* KBiSTe in P21/m: r2SCAN meta-GGA unit cell volume (Z = 2) 255.6 Å³
* LiLa2C3O9F in P-6m2: GGA-PBEsol unit cell volume (Z = 1) 186.3 Å³
* NaIn2AsSe2 in I-4m2: r2SCAN+rVV10 cell volume (Z = 2) 354.6 Å³, volume per atom 29.55 Å³
* LiTl3In2I6 in C2/m: r2SCAN+rVV10 unit-cell volume 928.3 Å³, number of formula units Z 2, volume per atom 38.68 Å³